First-principles data

According to rVV10, TiNb3S8 (R3m) (remark: without LO-TO splitting) has a highest Γ-point phonon frequency of 373 cm-1.
At the r2SCAN+U and HSE06 level, Tutton salt Cs2Ni(SO4)2·6H2O shows a wavenumber of the highest-lying longitudinal polar phonon of 3508 cm-1.
According to DFT-r2SCAN, Sc4Ag3Sn (P4/mmm) has a D(EF) of 0.76 per eV per atom.
At the r2SCAN+U level, MgNiFeO(PO4)2 (Pnma) shows an energy above the convex hull of 89 meV/atom and a crystallographic density Dx of 3.71 g/cm³.
At the DFT-r2SCAN level, TaNbZn4 (F-43m) shows a calculated bandgap energy of 0.00 eV.
At the MACE-MPA-0 (machine-learned potential) level, Ti3Co5 (Cmmm) (under uniaxial strain of +0.5% in the [001] direction) shows an average volume per atom of 12.3 Å^3/atom.
According to r2SCAN+rVV10, Pmn21 Cu2CdSiS4(010) on R-3m Sb2Te2Se(0001) has an interfacial work of separation of 0.270 J/m^2, a minimum atom–atom distance between film and substrate of 3.52 Å and an interface dipole (ID) of 0.0321 eV.
At the HISS level, ilmenite-type LiNbO3 (R-3) shows a lowest q = 0 optical phonon frequency ν_opt (minus sign if imaginary) of 174.6 cm-1.
According to DFT-r2SCAN, ScHf3Pt2 (Pmc21) has a ⟨q_Bader⟩(Sc) of 1.55 e, a ⟨q_Bader⟩(Hf) of 1.48 e and a ⟨q_Bader⟩(Pt) of -3.00 e.
At the SevenNet-l3i5 (machine-learned potential) level, a neutral vacant oxygen site (VO) (next to 1 Sn and 3 Zn) in CdZn3Sn2O8 (R-3m) (vs. pure elements, 28 atoms/cell) shows a ΔEf of 2.70 eV.
According to r2SCAN+rVV10, K2UTe2Se (C2/m) has an abs(m_spin) on U (SOC) of 1.98 Bohr magnetons and a total ms (with SOC) of 1.91 μB per formula unit.
At the r2SCAN+U level, MnFe3F10 (P1) shows an E_f of -2.65 eV atom⁻¹.
According to DFT-r2SCAN, Mn3NiAs4 (P2/m) has a net magnetic moment μ of 1.21 Bohr magnetons per atom.
At the r2SCAN+U level, Li2MnSn3O8 (R-3m) shows a me* of 0.38 m_0.
At the r2SCAN+rVV10 level, C11H16Cl2CuN4 (P-1) shows an electric field gradient Vzz at Cu of -9.59 ×10²¹ V/m², an asymmetry parameter of the electric field gradient at Cu of 0.27, a Cu NQCC (absolute value) of 51.0 MHz and a highest-frequency Cu NQR line of 25.8 MHz.
At the r2SCAN+rVV10 level, La6RhBi2 (P-62m) shows a plasma frequency of 1.62 eV, a square root of the mean-square Fermi velocity of 1.96 ×10⁵ m/s, a bulk resistivity × electron mean free path of 40.3 ×10⁻¹⁶ Ω m², a plasma frequency along the direction where it is lowest of 1.48 eV, a largest intraband plasma frequency of 1.88 eV and an electrical resistivity times electron mean free path (ρ·λ) for transport along the best axis of 30.7 ×10⁻¹⁶ Ω m².